formula & space group & case & functional & result \\
\hline
tetragonal Zn$_{3}$Pd$_{4}$Ni & P4/mmm & - & r2SCAN meta-GGA & principal component of the electric field gradient at the nickel site -3.24 ×10²¹ V/m²; asymmetry parameter η of the Ni EFG tensor 0.00; absolute value of the nuclear quadrupole coupling constant of nickel 12.7 MHz; position of the highest-frequency peak in the nickel NQR spectrum 6.34 MHz; principal component of the electric field gradient at the palladium site 1.35 ×10²¹ V/m²; asymmetry parameter η of the Pd EFG tensor 0.72 \\
triclinic NpCaLi$_{2}$Cl$_{8}$ & P$\bar{1}$ & - & r2SCAN+U & mean atomic volume 27.6 A^3/atom \\
hexagonal AlCa$_{6}$Sb$_{2}$ & P$\bar{6}$2m & - & r2SCAN+rVV10 & Fermi-level DOS including spin-orbit effects 0.34 per eV per atom \\
rhombohedral Pu$_{3}$NaRb$_{4}$O$_{8}$ & R$\bar{3}$m & - & r2SCAN meta-GGA & μ_Pu 3.88 Bohr magnetons \\
monoclinic Ag$_{2}$CO$_{3}$ & - & 3d5/2 core orbital of silver & HSE06 hybrid DFT & binding energy with respect to the top of the valence band 365.07 eV \\
(001) tetragonal RuTa surface & P4/mmm & terminated by a half layer of Ru over Ta & r2SCAN meta-GGA & shift of the outer Ru atoms toward the vacuum, relative to the slab midplane -0.29 Å \\
tetragonal BiPd$_{2}$Sc$_{5}$ & I4/mcm & - & r2SCAN meta-GGA & PDOS(E$_{F}$) of scandium 3d orbitals per eV per atom of Sc 0.80; PDOS(E$_{F}$) of palladium 4d orbitals per eV per atom of Pd 0.085; PDOS(E$_{F}$) of bismuth 6s orbitals per eV per atom of Bi 0.010; PDOS(E$_{F}$) of bismuth 6p orbitals per eV per atom of Bi 0.092 \\
rhombohedral Cd$_{4}$MgS$_{5}$ & R3m & - & r2SCAN and r2SCAN+rVV10 & maximum Pockels coefficient r$_{max}$ 3.13 pm/V; maximum n³r 36.0 pm/V; maximum n³r/ε with ε along the applied field 4.34 pm/V \\
monoclinic CdCe$_{3}$K$_{3}$S$_{8}$ & C2/m & - & r2SCAN+rVV10 & E$_{f}$ -1.75 eV atom⁻¹ \\
hexagonal Al$_{3}$CuPtNiZr$_{3}$ & P$\bar{6}$ & - & r2SCAN meta-GGA & mean atomic volume 16.7 A^3/atom \\
Fm$\bar{3}$m PbSe (100) grown on F$\bar{4}$3m CdTe (100) & - & - & r2SCAN+rVV10 & work of separation (WoS) 0.45 J m-2; minimum distance across the interface d$_{min}$ 2.77 Å; dipole potential step across the interface -0.70 eV \\
orthorhombic CTe$_{2}$ & Pbcn & at 1 GPa & DFT-LDA & effective mass of electrons 0.53 m0 \\